Formula; Functional; Remark; Result
melt-quenched amorphous Fe₅₉Si₁₈P₂₃; r2SCAN; a learned potential made the glass; density ρ 6.34 g/cm3
interface of Hg₀.₁₈₇₅Zn₀.₂₅Cd₀.₄₃₇₅Mg₀.₁₂₅Te with CdTe, (001) orientation, at the in-plane lattice constant of Hg₀.₁₈₇₅Zn₀.₂₅Cd₀.₄₃₇₅Mg₀.₁₂₅Te; HSE06 with spin–orbit coupling; -; "CBM of CdTe relative to Hg₀.₁₈₇₅Zn₀.₂₅Cd₀.₄₃₇₅Mg₀.₁₂₅Te 0.0610 eV; VBM of Hg₀.₁₈₇₅Zn₀.₂₅Cd₀.₄₃₇₅Mg₀.₁₂₅Te relative to CdTe -0.0211 eV; theoretical energy gap of Hg₀.₁₈₇₅Zn₀.₂₅Cd₀.₄₃₇₅Mg₀.₁₂₅Te 1.21 eV; theoretical energy gap of CdTe 1.25 eV"